Calculated properties

We ran HSE06 on a pair made of the hydrogen interstitial and zirconium at the silicon position in low quartz (SiO2) and found that its metastable (+/0) level relative to the valence band maximum is 5.60 eV, its metastable (+/0) level's depth below the conduction band minimum is 2.18 eV, its metastable (0/-) level relative to the valence band maximum is 4.22 eV and its metastable (0/-) level's depth below the conduction band minimum is 3.56 eV.
We ran r²SCAN on cristobalite-type BPO4 [I-4, tetragonal] (T = 600 K) and found that its phonon frequency below which 50% of the heat is carried is 141 cm⁻¹ and its phonon frequency below which 90% of the heat is carried is 335 cm⁻¹.
We ran r²SCAN on Na2CoAlO4 [R-3m, rhombohedral] and found that its compression modulus is 155 GPa.
When Ba5O4 [I4/m, tetragonal] is calculated with r²SCAN, the heat of formation is -2.39 eV atom⁻¹.